Simulation summary

[HSE06 with spin–orbit coupling] orthorhombic BaIn2Se2S2 in #66, electrons: 900 K Seebeck coefficient when doped to 1e+18 carriers per cubic centimeter = -577 μV/K, 900 K Seebeck coefficient when doped to 1e+19 carriers per cubic centimeter = -383 μV/K, 900 K Seebeck coefficient when doped to 1e+20 carriers per cubic centimeter = -216 μV/K, 900 K Seebeck coefficient when doped to 1e+21 carriers per cubic centimeter = -81 μV/K
[r²SCAN with spin–orbit coupling] cubic antiperovskite Ba3SnO, electrons (remark: The undoped crystal's own electrons and holes change the coefficient by 10 μV/K or more up to 10¹⁹ per cm³ at 300 K, up to 10²⁰ at 600 K and up to 10²⁰ at 900 K, and the second set's often at heavier doping and lower temperature too. Those values, of which some even have their sign reversed, hang on the overlap, and on giving electrons and holes the same relaxation time. r2SCAN can close a real gap. HSE06 gives these bands a gap of 0.04 eV): 900 K Seebeck coefficient when doped to 1e+18 carriers per cubic centimeter = 37 μV/K, 900 K Seebeck coefficient when doped to 1e+19 carriers per cubic centimeter = 27 μV/K, 900 K Seebeck coefficient when doped to 1e+20 carriers per cubic centimeter = -65 μV/K, 900 K Seebeck coefficient when doped to 1e+21 carriers per cubic centimeter = -112 μV/K
[HSE06 with spin–orbit coupling] rhombohedral MgS in #160, electrons: 900 K Seebeck coefficient when doped to 1e+18 carriers per cubic centimeter = -469 μV/K, 900 K Seebeck coefficient when doped to 1e+19 carriers per cubic centimeter = -275 μV/K, 900 K Seebeck coefficient when doped to 1e+20 carriers per cubic centimeter = -107 μV/K
[HSE06 with spin–orbit coupling] kesterite Ag2ZnGeS4 in I-4, electrons: 900 K Seebeck coefficient when doped to 1e+18 carriers per cubic centimeter = -438 μV/K, 900 K Seebeck coefficient when doped to 1e+19 carriers per cubic centimeter = -246 μV/K, 900 K Seebeck coefficient when doped to 1e+20 carriers per cubic centimeter = -95 μV/K
[r²SCAN with spin–orbit coupling] 3R-WSe2, holes (remark: The undoped crystal's own electrons and holes change the coefficient by 10 μV/K or more up to 10¹⁸ per cm³ at 900 K, and the second set's often at heavier doping and lower temperature too. Those values hang on the gap, and on giving electrons and holes the same relaxation time. r2SCAN usually makes a gap too narrow. HSE06 gives these bands a gap of 1.36 eV): 900 K Seebeck coefficient when doped to 1e+18 carriers per cubic centimeter = 574 μV/K, 900 K Seebeck coefficient when doped to 1e+19 carriers per cubic centimeter = 464 μV/K, 900 K Seebeck coefficient when doped to 1e+20 carriers per cubic centimeter = 274 μV/K, 900 K Seebeck coefficient when doped to 1e+21 carriers per cubic centimeter = 106 μV/K
[r²SCAN with spin–orbit coupling] tetragonal Ba2ZnN2 in #139, holes (remark: The undoped crystal's own electrons and holes change the coefficient by 10 μV/K or more up to 10¹⁸ per cm³ at 600 K and up to 10¹⁹ at 900 K, and the second set's often at heavier doping and lower temperature too. Those values, of which some even have their sign reversed, hang on the gap, and on giving electrons and holes the same relaxation time. r2SCAN usually makes a gap too narrow. HSE06 gives these bands a gap of 1.21 eV): 900 K Seebeck coefficient when doped to 1e+18 carriers per cubic centimeter = -65 μV/K, 900 K Seebeck coefficient when doped to 1e+19 carriers per cubic centimeter = 353 μV/K, 900 K Seebeck coefficient when doped to 1e+20 carriers per cubic centimeter = 395 μV/K, 900 K Seebeck coefficient when doped to 1e+21 carriers per cubic centimeter = 215 μV/K
[HSE06 with spin–orbit coupling] monoclinic Ba2BiSbO6, electrons: 900 K Seebeck coefficient when doped to 1e+18 carriers per cubic centimeter = -640 μV/K, 900 K Seebeck coefficient when doped to 1e+19 carriers per cubic centimeter = -443 μV/K, 900 K Seebeck coefficient when doped to 1e+20 carriers per cubic centimeter = -255 μV/K, 900 K Seebeck coefficient when doped to 1e+21 carriers per cubic centimeter = -104 μV/K
[HSE06 with spin–orbit coupling] monoclinic Cs2PaF7 in #15, holes (remark: The holes are so heavy that they may hop rather than move in bands, which the calculation assumes): 900 K Seebeck coefficient when doped to 1e+18 carriers per cubic centimeter = 813 μV/K, 900 K Seebeck coefficient when doped to 1e+19 carriers per cubic centimeter = 615 μV/K, 900 K Seebeck coefficient when doped to 1e+20 carriers per cubic centimeter = 416 μV/K, 900 K Seebeck coefficient when doped to 1e+21 carriers per cubic centimeter = 216 μV/K
[r²SCAN with spin–orbit coupling] orthorhombic In2Te2S in #44, electrons: 900 K Seebeck coefficient when doped to 1e+18 carriers per cubic centimeter = -551 μV/K, 900 K Seebeck coefficient when doped to 1e+19 carriers per cubic centimeter = -364 μV/K, 900 K Seebeck coefficient when doped to 1e+20 carriers per cubic centimeter = -222 μV/K, 900 K Seebeck coefficient when doped to 1e+21 carriers per cubic centimeter = -100 μV/K
[HSE06 with spin–orbit coupling] hexagonal ScGaO3 in #194, electrons: 900 K Seebeck coefficient when doped to 1e+18 carriers per cubic centimeter = -518 μV/K, 900 K Seebeck coefficient when doped to 1e+19 carriers per cubic centimeter = -322 μV/K, 900 K Seebeck coefficient when doped to 1e+20 carriers per cubic centimeter = -147 μV/K
[r²SCAN with spin–orbit coupling] cubic Hg3S2F2 in #199, holes: 900 K Seebeck coefficient when doped to 1e+18 carriers per cubic centimeter = 839 μV/K, 900 K Seebeck coefficient when doped to 1e+19 carriers per cubic centimeter = 641 μV/K, 900 K Seebeck coefficient when doped to 1e+20 carriers per cubic centimeter = 442 μV/K, 900 K Seebeck coefficient when doped to 1e+21 carriers per cubic centimeter = 243 μV/K
[HSE06 with spin–orbit coupling] monoclinic LaAs2 in #14, electrons: 900 K Seebeck coefficient when doped to 1e+18 carriers per cubic centimeter = -40 μV/K, 900 K Seebeck coefficient when doped to 1e+19 carriers per cubic centimeter = -180 μV/K, 900 K Seebeck coefficient when doped to 1e+20 carriers per cubic centimeter = -205 μV/K, 900 K Seebeck coefficient when doped to 1e+21 carriers per cubic centimeter = -73 μV/K
[r²SCAN with spin–orbit coupling] Ta2CrB2 in P4/mbm, holes (remark: The undoped crystal's own electrons and holes change the coefficient by 10 μV/K or more up to 10²¹ per cm³ at 300 K, up to 10²¹ at 600 K and up to 10²¹ at 900 K, and the second set's often at heavier doping and lower temperature too. Those values hang on the overlap, and on giving electrons and holes the same relaxation time. r2SCAN can close a real gap): 900 K Seebeck coefficient when doped to 1e+18 carriers per cubic centimeter = 2 μV/K, 900 K Seebeck coefficient when doped to 1e+19 carriers per cubic centimeter = 2 μV/K, 900 K Seebeck coefficient when doped to 1e+20 carriers per cubic centimeter = 4 μV/K, 900 K Seebeck coefficient when doped to 1e+21 carriers per cubic centimeter = 17 μV/K
[r²SCAN with spin–orbit coupling] AuSeO3 in P-1, electrons (remark: The undoped crystal's own electrons and holes change the coefficient by 10 μV/K or more up to 10¹⁸ per cm³ at 900 K, and the second set's often at heavier doping and lower temperature too. Those values hang on the gap, and on giving electrons and holes the same relaxation time. r2SCAN usually makes a gap too narrow. HSE06 gives these bands a gap of 2.17 eV): 900 K Seebeck coefficient when doped to 1e+18 carriers per cubic centimeter = -505 μV/K, 900 K Seebeck coefficient when doped to 1e+19 carriers per cubic centimeter = -586 μV/K, 900 K Seebeck coefficient when doped to 1e+20 carriers per cubic centimeter = -393 μV/K, 900 K Seebeck coefficient when doped to 1e+21 carriers per cubic centimeter = -194 μV/K
[HSE06 with spin–orbit coupling] tetragonal BiGa2S4 in #126, electrons: 900 K Seebeck coefficient when doped to 1e+18 carriers per cubic centimeter = -711 μV/K, 900 K Seebeck coefficient when doped to 1e+19 carriers per cubic centimeter = -513 μV/K, 900 K Seebeck coefficient when doped to 1e+20 carriers per cubic centimeter = -313 μV/K, 900 K Seebeck coefficient when doped to 1e+21 carriers per cubic centimeter = -102 μV/K
[HSE06 with spin–orbit coupling] tetragonal YAgOTe in #129, holes: 900 K Seebeck coefficient when doped to 1e+18 carriers per cubic centimeter = 712 μV/K, 900 K Seebeck coefficient when doped to 1e+19 carriers per cubic centimeter = 515 μV/K, 900 K Seebeck coefficient when doped to 1e+20 carriers per cubic centimeter = 324 μV/K, 900 K Seebeck coefficient when doped to 1e+21 carriers per cubic centimeter = 147 μV/K
[HSE06 with spin–orbit coupling] hexagonal LuGaO3 in #194, electrons: 900 K Seebeck coefficient when doped to 1e+18 carriers per cubic centimeter = -501 μV/K, 900 K Seebeck coefficient when doped to 1e+19 carriers per cubic centimeter = -306 μV/K, 900 K Seebeck coefficient when doped to 1e+20 carriers per cubic centimeter = -134 μV/K
[r²SCAN with spin–orbit coupling] BaZnPb in P63/mmc, electrons (remark: The undoped crystal's own electrons and holes change the coefficient by 10 μV/K or more up to 10²¹ per cm³ at 300 K, up to 10²¹ at 600 K and up to 10²¹ at 900 K, and the second set's often at heavier doping and lower temperature too. Those values hang on the overlap, and on giving electrons and holes the same relaxation time. r2SCAN can close a real gap): 900 K Seebeck coefficient when doped to 1e+18 carriers per cubic centimeter = -53 μV/K, 900 K Seebeck coefficient when doped to 1e+19 carriers per cubic centimeter = -54 μV/K, 900 K Seebeck coefficient when doped to 1e+20 carriers per cubic centimeter = -61 μV/K, 900 K Seebeck coefficient when doped to 1e+21 carriers per cubic centimeter = -87 μV/K
[r²SCAN with spin–orbit coupling] orthorhombic SrAgAsO4 in #63, electrons: 900 K Seebeck coefficient when doped to 1e+18 carriers per cubic centimeter = -516 μV/K, 900 K Seebeck coefficient when doped to 1e+19 carriers per cubic centimeter = -319 μV/K, 900 K Seebeck coefficient when doped to 1e+20 carriers per cubic centimeter = -141 μV/K
[r²SCAN with spin–orbit coupling] KVO2(SeO4)·3H2O in P21, holes (remark: The holes are so heavy that they may hop rather than move in bands, which the calculation assumes): 900 K Seebeck coefficient when doped to 1e+18 carriers per cubic centimeter = 844 μV/K, 900 K Seebeck coefficient when doped to 1e+19 carriers per cubic centimeter = 646 μV/K, 900 K Seebeck coefficient when doped to 1e+20 carriers per cubic centimeter = 447 μV/K, 900 K Seebeck coefficient when doped to 1e+21 carriers per cubic centimeter = 250 μV/K
[HSE06 with spin–orbit coupling] CaPdF4 in I4/mcm, electrons: 900 K Seebeck coefficient when doped to 1e+18 carriers per cubic centimeter = -802 μV/K, 900 K Seebeck coefficient when doped to 1e+19 carriers per cubic centimeter = -603 μV/K, 900 K Seebeck coefficient when doped to 1e+20 carriers per cubic centimeter = -405 μV/K, 900 K Seebeck coefficient when doped to 1e+21 carriers per cubic centimeter = -211 μV/K
[HSE06 with spin–orbit coupling] antifluorite Mg2Sn in #225, holes: 900 K Seebeck coefficient when doped to 1e+18 carriers per cubic centimeter = -48 μV/K, 900 K Seebeck coefficient when doped to 1e+19 carriers per cubic centimeter = -29 μV/K, 900 K Seebeck coefficient when doped to 1e+20 carriers per cubic centimeter = 111 μV/K, 900 K Seebeck coefficient when doped to 1e+21 carriers per cubic centimeter = 86 μV/K
[r²SCAN with spin–orbit coupling] CdSe in Fm-3m, holes (remark: The undoped crystal's own electrons and holes change the coefficient by 10 μV/K or more up to 10²⁰ per cm³ at 300 K, up to 10²¹ at 600 K and up to 10²¹ at 900 K, and the second set's often at heavier doping and lower temperature too. Those values hang on the overlap, and on giving electrons and holes the same relaxation time. r2SCAN can close a real gap. HSE06 gives these bands a gap of 0.27 eV): 900 K Seebeck coefficient when doped to 1e+18 carriers per cubic centimeter = 18 μV/K, 900 K Seebeck coefficient when doped to 1e+19 carriers per cubic centimeter = 23 μV/K, 900 K Seebeck coefficient when doped to 1e+20 carriers per cubic centimeter = 70 μV/K, 900 K Seebeck coefficient when doped to 1e+21 carriers per cubic centimeter = 186 μV/K
[HSE06 with spin–orbit coupling] hexagonal LiYGa4 in #187, electrons: 900 K Seebeck coefficient when doped to 1e+18 carriers per cubic centimeter = -33 μV/K, 900 K Seebeck coefficient when doped to 1e+19 carriers per cubic centimeter = -33 μV/K, 900 K Seebeck coefficient when doped to 1e+20 carriers per cubic centimeter = -39 μV/K, 900 K Seebeck coefficient when doped to 1e+21 carriers per cubic centimeter = -64 μV/K